DFT results

According to PW91, orthorhombic ordered In0.5Al0.5Sb (space group Amm2) (remark: doubtful: it relaxed to a cell whose proportions differ from the given one's by over 8%) has a unit-cell volume (8 atoms) of 215.7 Å³.
According to DFT (LDA), PbCd3Te4 (space group Cm) has a unit-cell volume (16 atoms) of 536.3 Å³.
According to DFT-r2SCAN, triclinic AsBaFSr (space group P-1) has a unit cell volume (Z = 4) of 458.4 Å³.
According to DFT-r2SCAN, V36Au12C25 (space group Cm) has a conventional cell volume of 1664 Å³ and a number of formula units Z of 2.
At the r2SCAN+rVV10 level, orthorhombic Ni2Si (space group Pmmn) shows a cell volume of 64.09 Å³ and a number of atoms in the cell of 6.
According to DFT-HSE06, Hf2VIn (space group P4/mmm) has a volume of the unit cell (Z = 1) of 79.23 Å³.
According to DFT-PBE, hexagonal AsPtSr (space group P6_3/mmc) has a unit cell volume (Z = 2) of 145.4 Å³ and a volume per atom of 24.23 Å³.
At the DFT-r2SCAN level, La2YNbO7 (space group Ama2) shows a volume of the conventional unit cell of 627.7 Å³ and a number of formula units Z of 4.
At the rev-vdW-DF2 level, tetragonal NOTa (space group I4_1md) shows a volume of the conventional unit cell (Z = 4) of 158.6 Å³.
At the DFT-r2SCAN level, orthorhombic Fe6Ga6Ho (space group Immm) shows a volume of the conventional unit cell of 367.6 Å³ and a number of atoms in the cell of 26.
According to DFT-r2SCAN, tetragonal Cl5Na2Sc (space group P4/mmm) has a volume of the conventional unit cell (Z = 1) of 235.4 Å³.
At the DFT-r2SCAN level, orthorhombic InTi2Zn2 (space group Cmmm) shows a cell volume V of 165.4 Å³ and a number of atoms in the cell of 10.
At the DFT-r2SCAN level, cubic BP (space group Pa-3) shows a unit cell volume of 177.4 Å³ and a number of formula units Z of 8.
At the r2SCAN+rVV10 level, orthorhombic Br3K (space group Pnnm) shows a conventional cell volume (Z = 2) of 267.5 Å³ and a volume per atom of 33.44 Å³.
According to PET-OMat-S+D3(BJ) (machine-learned potential), rhombohedral Al2As3In2P (space group R3m) has a cell volume (hexagonal axes) of 595.8 Å³ and a number of formula units Z of 3.
According to r2SCANh, monoclinic ordered HfTe0.75Se0.25 (space group C2) has a unit cell volume (16 atoms) of 355.4 Å³ and a volume per atom of 22.21 Å³.
At the DFT-PBEsol level, rock-salt CdO shows a volume of the conventional unit cell (8 atoms) of 103.2 Å³.
According to DFT-PBEsol, LiBiSeTe (space group Pmn21) has a unit cell volume of 214.4 Å³ and a number of formula units Z of 2.
According to MACE-MPA-0 (machine-learned potential), Pb5SSe4 (space group I4/mmm) has a cell volume of 593.3 Å³ and a number of atoms in the cell of 20.
According to DFT-PBE, monoclinic AlInN6Sc4 (space group C2) has a volume of the unit cell (Z = 2) of 270.6 Å³.
At the BEEF-vdW level, BeAlSiO4(OH) (space group P21/c) shows a volume of the unit cell (36 atoms) of 323.3 Å³.
At the DFT-r2SCAN level, monoclinic C3HfN2Y4 (space group Cm) shows a unit-cell volume of 297.0 Å³ and a number of atoms in the cell of 20.
According to DFT (LDA), monoclinic C2Sr (space group C2/m) has a unit cell volume (Z = 4) of 217.4 Å³ and a volume per atom of 18.12 Å³.
At the PBE+D3(BJ) level, SbNbCl4I4 (space group Cmmm) shows a unit cell volume (Z = 2) of 630.4 Å³.